Calculated properties

Ga2SbAs (I-42d), (001) surface, ending in half a plane of Ga over SbAs, from the bulk band edges
functional: r2SCAN+rVV10
E_vac − E_VBM: 4.6 eV

stannic oxide (No. 62), (001) slab, 11.3 Å film
functional: HSE06
E_vac − E_VBM: 9.3 eV
observed: SnO2 (P42/mnm): surface ionisation energy 8.6 eV

orthorhombic perovskite strontium zirconium oxide (No. 62), (010) slab, top layer O, then Zr, from the bulk band edges
functional: HSE06
E_vac − E_VBM: 6.6 eV

ScNaS₂ (No. 166), (101̄4) slab
functional: r2SCAN
E_vac − E_VBM: 5.5 eV

lithium orthoniobate (No. 13), (101̄) slab, top layer Li₃NbO₄, then Li₃NbO₄, from the bulk band edges
functional: r2SCAN
E_vac − E_VBM: 6.9 eV

AgScS₂O₈ (No. 12), (001) slab, top layer a half layer of Ag, then O, from the bulk band edges
functional: HSE06
E_vac − E_VBM: 7.1 eV

InCuSeS (No. 24), (011) slab, top layer Se, then In, from the bulk band edges
functional: r2SCAN
E_vac − E_VBM: 5.1 eV

9R-BaMnO3 (R-3m), (10-11) surface, ending in Ba over O, from the bulk band edges
functional: HSE06
E_vac − E_VBM: 5.8 eV

Mg2OS (Pmmn), (010) surface, ending in Mg2OS over Mg2OS, from the bulk band edges
functional: HSE06
E_vac − E_VBM: 5.3 eV

lanthanum platinum bismuthide (No. 186), (112̄0) slab, 9.4 Å film
functional: v2-sregTM
E_vac − E_VBM: 3.9 eV

thallium(I) arsenate (No. 173), (112̄0) slab, top layer Tl, then TlO, from the bulk band edges
functional: r2SCAN
E_vac − E_VBM: 5.5 eV

Ge2PtS2Te2 (C2/m), sheet, 2 layers
functional: HSE06+D3
E_vac − E_VBM: 6.0 eV

MgCa₃Te₄ (No. 65), (241) slab, top layer CaMgTe2 (out of MgCa3Te4), then MgCa3Te4, from the bulk band edges
functional: HSE06
E_vac − E_VBM: 5.2 eV

ZrLa₂S₅ (No. 62), (100) slab, top layer S, then S and 2 La, from the bulk band edges
functional: r2SCAN
E_vac − E_VBM: 4.7 eV

AlMg₂NaS₄ (No. 121), (100) slab, 15.0 Å film
functional: WC
E_vac − E_VBM: 5.7 eV

CdHg4SeTe4 (Imm2), (100) surface, 9.1 Å film
functional: PBEsol
E_vac − E_VBM: 5.0 eV

Ba2ZnSe3 (Pnma), (001) surface, ending in Ba over Se, from the bulk band edges
functional: r2SCAN+rVV10
E_vac − E_VBM: 4.3 eV

IrBaSbO₆ (No. 149), (0001) slab, top layer a half layer of Ba, then 3 O, from the bulk band edges
functional: r2SCAN
E_vac − E_VBM: 2.9 eV

KErO2 (R-3m), (10-14) surface
functional: r2SCAN
remark: 4f levels left out
E_vac − E_VBM: 4.1 eV

Ag₂MgSiTe₄ (No. 121), (100) slab, 9.4 Å film
functional: PBEsol
remark: doubtful: the cells may differ in a second way, such as a distortion that only some of them made, so their differences needn't come from the stated change
E_vac − E_VBM: 5.2 eV

C17H9Cl2NO3Pb (P-1), (11-1) surface, ending in H (out of C2HCl) over C, 2 H, 2 C, 2 C, OH, C2Cl (out of C2HCl) and Cl, from the bulk band edges
functional: r2SCAN+rVV10
E_vac − E_VBM: 6.0 eV

CoNd₂BaS₅ (No. 140), (102) slab, top layer Nd, then S, from the bulk band edges
functional: r2SCAN
remark: 4f levels left out
E_vac − E_VBM: 4.9 eV

CCl2F2 (Fdd2), (010) surface
functional: r2SCAN+rVV10
E_vac − E_VBM: 8.2 eV

cubic lead zirconium oxide (No. 221), (100) slab
functional: r2SCAN
E_vac − E_VBM: 5.5 eV